Computed values

According to PET-OMat-S (machine-learned potential), Li3NbS2Te2 (Cmm2) has a volume of the unit cell of 427.5 Å³ and a number of formula units Z of 2.
According to r²SCAN+U, Tl2CeBr5 (Pnma) has a volume of the unit cell of 1062 Å³ and a number of formula units Z of 4.
According to r²SCAN, CsAsF6 (R-3) has a volume of the unit cell (hexagonal axes) of 407.3 Å³ and a number of formula units Z of 3.
At the MACE-MPA-0 (machine-learned potential) level, CsNaH2 (R3m) shows a volume of the unit cell (hexagonal axes) of 264.0 Å³ and a number of formula units Z of 3.
According to TM, La2TiNbGe2 (P-4m2) (remark: doubtful: the cell isn't fully relaxed) has a volume of the unit cell (Z = 1) of 138.3 Å³.
According to MACE-MPA-0 (machine-learned potential), MoIrSi (P-62m) has a volume of the unit cell of 126.2 Å³ and a number of atoms in the cell of 9.
According to r²SCAN, CsAlTiO4 (F-43m) has a volume of the unit cell (28 atoms) of 554.7 Å³.
According to PET-OMat-S (machine-learned potential), CrPdOSe (Pm) (remark: doubtful: it relaxed to a cell whose proportions differ from the given one's by over 8%) has a volume of the unit cell of 63.95 Å³ and a number of formula units Z of 1.